First-principles data

As2BGa (R3m), -2.25% biaxial strain in the (0001) plane | PBE+D4 | atomic volume 17.5 Å3/atom
Cl6CrCs2Na (Fm-3m) | r2SCAN+U+rVV10 | formation enthalpy -1.99 eV per atom